First-principles data

Crystal & Symmetry & Case & Functional & ZT_max (n-type, T = 600 K, κ$_{ph}$ scaled from 300 K) \\
\hline
Ag$_2$HgSiTe$_4$ & Pc, no. 7 & temperature: 600, bands: hse06, carriers: electrons, doping: 19 & derived from AMSET without the carriers' screening of phonons (r²SCAN's bands fitted to HSE06's, with spin-orbit coupling), and from the phonons' Boltzmann equation (r²SCAN) & 0.72 \\
Mg$_2$HgS$_3$ & Cmc2$_1$, no. 36 & temperature: 300 & derived from AMSET without the carriers' screening of phonons (r²SCAN's bands fitted to HSE06's, with spin-orbit coupling), and from the phonons' Boltzmann equation (r²SCAN+rVV10) & 0.132 \\